Calculated properties

| formula | space group | theory | remark | result |
|---|---|---|---|---|
| Cu1 Ga2 Sc2 | P4/mbm, tetragonal | r²SCAN | - | unit cell volume 177.4 Å³; number of atoms in the cell 10; volume per atom 17.74 Å³ |
| Al2 O6 Pb1 Zr1 | I$\bar{4}$2m, tetragonal | GGA-PBEsol | - | unit-cell volume (20 atoms) 206.1 Å³ |
| B4 Ta1 V1 | Immm, orthorhombic | PET-OMat-S (machine-learned potential) | - | volume of the unit cell 103.6 Å³; number of atoms in the cell 12 |
| C6 Ge1 Sn1 | P$\bar{4}$2m, tetragonal | GGA-PBE | - | conventional cell volume 76.61 Å³; number of formula units Z 1 |
| P1 Rh1 S1 | Pmn2$_{1}$, orthorhombic | r²SCAN | - | unit cell volume (6 atoms) 93.36 Å³ |
| Ni1 S6 Sb2 Sn1 | C2/m, monoclinic | r2SCAN+rVV10 | - | unit cell volume (20 atoms) 414.6 Å³; volume per atom 20.73 Å³ |
| Ni1 O4 Pb1 Zn1 | Imma, orthorhombic | r2SCAN+U | - | unit cell volume (28 atoms) 338.0 Å³ |
| Ag1 Au1 Sc1 | I4mm, tetragonal | PET-OMat-S (machine-learned potential) | - | unit cell volume (Z = 2) 112.9 Å³ |
| Ca3 Mg1 Te4 | P$\bar{4}$3m, cubic | GGA-PBEsol | - | volume of the conventional unit cell 324.4 Å³; number of formula units Z 1 |
| NiAl | Pmmn | EAM (force field) | - | cell volume V 48.99 Å³; number of formula units Z 2 |
| Cu2 Ge1 Hg1 Se2 Te2 | C2, monoclinic | MACE-MPA-0 (machine-learned potential) | - | volume of the conventional unit cell 431.3 Å³; number of formula units Z 2; volume per atom 26.96 Å³ |
| Hf1 Ir1 Pt1 Sn1 | P6$_{3}$/mmc, hexagonal | r²SCAN | - | cell volume 289.6 Å³; number of formula units Z 4; volume per atom 18.10 Å³ |
| Ca1 S2 Sn1 | P4/nmm, tetragonal | GGA-PBEsol | - | volume of the unit cell 185.8 Å³; number of formula units Z 2; volume per atom 23.22 Å³ |
| ScPt4Sn5 | P-6m2 | GGA-PBEsol | - | cell volume V (10 atoms) 211.7 Å³; volume per atom 21.17 Å³ |
| In4Al2NAs5 | P3m1 | r2SCAN+D3(BJ) | - | cell volume V 286.4 Å³; number of atoms in the cell 12 |
| ordered In$_{0.2}$Al$_{0.8}$P | I$\bar{4}$, tetragonal | HSE | - | unit cell volume 428.3 Å³; number of atoms in the cell 20 |
| Ti2CN | Pmmn | r2SCAN+SOC | - | unit cell volume 78.33 Å³; number of atoms in the cell 8; volume per atom 9.792 Å³ |
| lithium metagallate | P4/mmm, tetragonal | SevenNet-l3i5+D3(BJ) (machine-learned potential) | - | unit cell volume 33.60 Å³; number of formula units Z 1 |
| Li2MoSe4 | Fd-3m | vdW-DF-C09 | - | volume of the unit cell (Z = 8) 1286 Å³ |
| La2 O10 Se3 | C2/c, monoclinic | r²SCAN | - | unit cell volume 895.2 Å³; number of atoms in the cell 60; volume per atom 14.92 Å³ |
| In7 Te1 | Fm$\bar{3}$m, cubic | r²SCAN | - | unit cell volume (32 atoms) 895.7 Å³; volume per atom 27.99 Å³ |
| CaZn2Ga6 | P4/mmm | r²SCAN | - | cell volume V (Z = 1) 165.8 Å³ |
| MnRhNiAl | Pmmm | HISS | doubtful: it relaxed to a cell whose proportions differ from the given one's by over 8% | unit cell volume (4 atoms) 52.56 Å³ |
| Be1 Ru1 | Pm$\bar{3}$m, cubic | r²SCAN | - | unit-cell volume (Z = 1) 21.26 Å³ |
| As1 Te1 Y1 | Pnma, orthorhombic | PET-OMAD-S (machine-learned potential) | - | volume of the unit cell 291.2 Å³; number of formula units Z 4 |
| F6 Na1 Rb1 Rh1 | P312, trigonal | GGA-PBEsol | - | volume of the unit cell 163.8 Å³; number of formula units Z 1; volume per atom 18.20 Å³ |
| Ba1 Ga2 Si2 Sr1 | P$\bar{3}$m1, trigonal | r²SCAN | - | unit cell volume 151.7 Å³; number of atoms in the cell 6 |
| As7 In8 Sb1 | F$\bar{4}$3m, cubic | r2SCAN+rVV10 | - | cell volume V 1851 Å³; number of formula units Z 4 |
| Cr1 Mn2 S6 | C2/m, monoclinic | r2SCAN+rVV10 | - | conventional cell volume (18 atoms) 328.9 Å³ |
| lithium calcium aluminium fluoride (LiCAF) | - | BLYP | - | unit cell volume 221.4 Å³; number of atoms in the cell 18; volume per atom 12.30 Å³ |
| Pb2ZrO5 | P21/c | r2SCAN+rVV10 | - | unit cell volume (Z = 4) 455.7 Å³; volume per atom 14.24 Å³ |
| Si4 Ta1 Zr1 | F222, orthorhombic | GGA-PBEsol | - | conventional cell volume 364.3 Å³; number of atoms in the cell 24 |